Task: estimate the PBEsol result for Fe3Co [P4/nmm].
Answer: total moment μ_tot 9.15 μB per formula unit

Task: estimate the LDA result for Fe4Co4N [I4/mmm] (remark: another spin order may be lower).
Answer: total moment μ_tot 15.44 μB per formula unit

Q: What does HSE06+D3 give for Ag2InGaTe4 [I-4]?
A: The total moment μ_tot is 0.00 μB per formula unit.

Task: estimate the PBE+U result for filled skutterudite Fe4PrP12 (remark: in its own antiferromagnetic order; 4f moments left out).
Answer: total moment μ_tot 0.00 μB per formula unit

Task: estimate the optPBE-vdW result for Y3MnAl3Pb2 [P-62m] (remark: another spin order may be lower).
Answer: total moment μ_tot 1.42 μB per formula unit

Q: What does r2SCAN give for Mg3Cd5SbN [P3m1]?
A: The total moment μ_tot is 0.00 μB per formula unit.

Q: What does r2SCAN+rVV10 give for the yttrium carbide YC [Cc, no. 9]?
A: The total moment μ_tot is 0.00 μB per formula unit.

Q: What does HSE06+D3 give for the Pd-Cu-Zn compound Pd2Cu2Zn [R3m, no. 160]?
A: The total moment μ_tot is 0.00 μB per formula unit.

Task: estimate the r2SCAN+rVV10 result for CaGe2S5 [Fd-3m, no. 227].
Answer: total moment μ_tot 0.00 μB per formula unit

Q: What does PBE give for the Co-In compound CoIn2 [Fddd, no. 70]?
A: The total moment μ_tot is 0.00 μB per formula unit.

Q: What does PBE give for the Lu-Zr-Rh compound Lu3ZrRh4 [Im-3m, no. 229]?
A: The total moment μ_tot is 0.00 μB per formula unit.

Q: What does r2SCAN give for Sr4GeS5 [P2_1/m, no. 11]?
A: The total moment μ_tot is 0.00 μB per formula unit.

Task: estimate the r2SCAN result for the magnesium cadmium telluride MgCd2Te3 [Cc, no. 9].
Answer: total moment μ_tot 0.00 μB per formula unit

Task: estimate the HSE06 result for MoCs2OCl5 [I4mm, no. 107] (remark: another spin order may be lower).
Answer: total moment μ_tot 1.00 μB per formula unit

Task: estimate the r2SCAN+rVV10 result for CsY3Sc2Zr3N9 [P3m1].
Answer: total moment μ_tot 0.00 μB per formula unit

Q: What does PBEsol+SOC give for the vanadium manganese germanide VMn2Ge [P4/mmm, no. 123]?
A: The total moment μ_tot is 1.0 μB per formula unit.